a-W–Cu (77 at.% W and 23 at.% Cu)
functional: r2SCAN
remark: a learned potential made the glass; some cells are partly ordered
KG electrical resistivity at 300 K: 150 μΩ-cm

a-Cu–Ni–P (66 at.% Cu, 19 at.% Ni and 15 at.% P)
functional: r2SCAN
remark: a learned potential made the glass
KG electrical resistivity at 300 K: 125 μΩ-cm

amorphous W63Mo37
functional: r2SCAN
remark: a learned potential made the glass; some cells are partly ordered
KG electrical resistivity at 300 K: 124 μΩ-cm